Within r²SCAN and HSE06, AlMnLa₃S₇ (P6₃) is found to have a highest polar longitudinal frequency of 495 cm-1. PtPd₆Ba₂P (C2/m) was studied in r2SCAN meta-GGA, where its permittivity at 633 nm (ε1) equals 3.0 and its permittivity at 633 nm (ε2) equals 20. Within r²SCAN+rVV10, the (131) surface of Li3BiMg2O6 (C2/m) is found to have a surface ionization energy of 5.62 eV. Within r²SCAN+rVV10, C14H20Cl2N4O4 (P-1) is found to have an elastic constant (C24) of 10.2 GPa, an elastic constant (C25) of 1.0 GPa, an elastic constant (C26) of 0.3 GPa, an elastic constant (C34) of -0.9 GPa, an elastic constant (C35) of 1.0 GPa and an elastic constant (C36) of 1.8 GPa. Within r2SCAN meta-GGA, Cu₃PF₁₂ (Im3̄m) is found to have a log moment slope with log volume of 0.14 and a hydrostatic bulk modulus of 87.6 GPa. A hafnium interstitial in Hf₃Ba₄O₁₀ (I4/mmm) (in the growth that favours it most) was studied in r²SCAN with HSE06 band edges, where its formation energy with Fermi level at valence band top (charge +4) equals -9.25 eV. Within r²SCAN + SOC, holes in CaNb2O4 (Pbcm) is found to have a Seebeck coefficient at 600 K (doping 1e+18 per cm³) of 540 μV/K, a Seebeck coefficient at 600 K (doping 1e+19 per cm³) of 344 μV/K, a Seebeck coefficient at 600 K (doping 1e+20 per cm³) of 162 μV/K and a Seebeck coefficient at 600 K (doping 1e+21 per cm³) of 51 μV/K. AlCu₃Pd₄ (I4/mmm) was studied in r2SCAN meta-GGA, where its resistivity times mean free path along worst axis equals 16.1 ×10⁻¹⁶ Ω m².